First-principles data

At the r2SCAN level, magnesium metaborate (MgB2O4) (P21) shows a conventional cell volume of 223.4 Å³ and a number of atoms in the cell of 28.

At the r2SCAN level, LiFe6PdN2 (P4/mmm) shows a conventional cell volume (Z = 1) of 111.0 Å³.

At the r2SCAN level, Ta4Mo2C5 (R-3m) shows a conventional cell volume (hexagonal axes, Z = 3) of 381.2 Å³.

According to r2SCAN, TiIr3Al2 (P-3m1) has a conventional cell volume of 84.12 Å³, a number of atoms in the cell of 6 and a volume per atom of 14.02 Å³.

According to r2SCAN, Li2AuH2 (I4/mmm) has a conventional cell volume (Z = 2) of 108.2 Å³ and a volume per atom of 10.82 Å³.

At the r2SCAN level, LaScIr (P4/nmm) shows a conventional cell volume of 143.0 Å³ and a number of atoms in the cell of 6.

At the rVV10 level, ZrSSe (R-3m) shows a conventional cell volume (hexagonal axes, 18 atoms) of 447.9 Å³.

According to rev-vdW-DF2, Te (P212121) has a conventional cell volume (16 atoms) of 538.1 Å³.

At the MACE-MPA-0 (machine-learned potential) level, MoWAl2Co4 (Amm2) shows a conventional cell volume (16 atoms) of 200.1 Å³ and a volume per atom of 12.51 Å³.

According to r²SCAN+rVV10, CaPdPO6 (P312) has a conventional cell volume (9 atoms) of 101.4 Å³.

At the PBE level, Pb4CdS4Se (Cm) shows a conventional cell volume of 534.7 Å³ and a number of atoms in the cell of 20.

According to PBEsol, Ti3Ru2Au (P4/mmm) has a conventional cell volume (6 atoms) of 90.01 Å³.

According to r2SCAN, sodium aurate (NaAuO2) (I41/amd) has a conventional cell volume of 392.0 Å³, a number of atoms in the cell of 32 and a volume per atom of 12.25 Å³.

At the revPBE+D3 level, α-samarium shows a conventional cell volume (hexagonal axes, 9 atoms) of 288.5 Å³ and a volume per atom of 32.06 Å³.

According to r2SCAN, UCo4B4 (P42/nmc) has a conventional cell volume of 175.5 Å³, a number of atoms in the cell of 18 and a volume per atom of 9.750 Å³.

According to HSE06, KAg2SbS4 (I-42m) has a conventional cell volume of 420.2 Å³, a number of atoms in the cell of 16 and a volume per atom of 26.26 Å³.

According to PBEsol, Ta2WCN2 (Pm) has a conventional cell volume of 67.09 Å³, a number of atoms in the cell of 6 and a volume per atom of 11.18 Å³.

According to PET-OMat-S+D3(BJ) (machine-learned potential), Hf2ZrS6 (R-3) has a conventional cell volume (hexagonal axes, 27 atoms) of 583.3 Å³.

According to PET-OMAD-S (machine-learned potential), Y3NiAl4 (Im-3m) has a conventional cell volume (16 atoms) of 324.8 Å³ and a volume per atom of 20.30 Å³.

At the r2SCAN level, BaCaSn3O8 (Cm) shows a conventional cell volume (Z = 2) of 390.6 Å³.

According to r2SCAN, Al2NP (P3m1) has a conventional cell volume of 59.75 Å³ and a number of atoms in the cell of 4.

At the PBE level, WCr2MnB4 (Imm2) shows a conventional cell volume of 143.0 Å³ and a number of formula units Z of 2.

At the PBE level, AlGaSbAs (Pmm2) shows a conventional cell volume of 107.1 Å³, a number of formula units Z of 1 and a volume per atom of 26.79 Å³.

According to PET-OMAD-S+D3(BJ) (machine-learned potential), orthorhombic perovskite magnesium titanate has a conventional cell volume of 191.7 Å³ and a number of atoms in the cell of 20.